First-principles data

Ti3W3Al2C4 (space group P3m1), +1.6% uniaxial strain along [0001] by DFT (r2SCAN) => average strain perpendicular to the loading direction -0.380 %
Ti3Pt2NiSi3 (space group P3m1), -2% uniaxial strain along [11-20] by DFT (r2SCAN) => average strain perpendicular to the loading direction 0.610 %
SiGe7 (space group P-4m2), -3% uniaxial strain along [110] by hybrid DFT (HSE06) => average strain perpendicular to the loading direction 0.834 %
MoV2S6 (space group R-3), +1.6% uniaxial strain along [11-20] by rVV10 => average strain perpendicular to the loading direction -0.434 %